First-principles data

r2SCAN+rVV10 gives Sn2AsTe4 in C2/m a magnetic moment of 0.00 μB per formula unit.